| crystal | space group | method | result |
|---|---|---|---|
| InAgBaTe₃ | P2₁/m | r2SCAN+rVV10 shifted to the HSE06 gap | refractive index at 589 nm for light polarized at 29° to a 3.19; n_b(589 nm) 3.25; n at 589 nm along the indicatrix axis 21° from the crystallographic c axis 3.30 |
| TaRuMgO₆ | P4₂nm | r2SCAN shifted to the HSE06 gap | ordinary-ray index of refraction at a wavelength of 589 nm 2.74; index of refraction for c-polarized light (589 nm) 2.78 |
| SnAgYS₃ | C2/m | r2SCAN shifted to the HSE06 gap | n at 589 nm along the indicatrix axis 5° from the crystallographic c axis 3.17; n_b(589 nm) 3.38; n (λ = 589 nm, E nearly ⊥ bc) 3.86 |
| OsNa₃O₅ | P3₁21 | r2SCAN shifted to the HSE06 gap | ordinary-ray index of refraction at a wavelength of 589 nm 1.82; index of refraction for c-polarized light (589 nm) 2.27 |
| PtFr₂F₆ | P3̄m1 | r2SCAN shifted to the HSE06 gap | ordinary-ray index of refraction at a wavelength of 589 nm 1.65; index of refraction for c-polarized light (589 nm) 1.63 |
| Fe₂Ag₂Sr₃O₅S₂ | I4/mmm | r2SCAN shifted to the HSE06 gap | ordinary-ray index of refraction at a wavelength of 589 nm 2.64; index of refraction for c-polarized light (589 nm) 2.63 |
| NpCe₂Na₃Te₆ | C2/m | r2SCAN+rVV10 shifted to the HSE06 gap | RI (λ = 589 nm, ⊥ ab plane) 2.55; a-axis refractive index at 589 nm 2.82; n_b(589 nm) 2.89 |
| Mg₂SiS₄ | I4̄2m | r2SCAN shifted to the HSE06 gap | ordinary-ray index of refraction at a wavelength of 589 nm 2.08; index of refraction for c-polarized light (589 nm) 2.05 |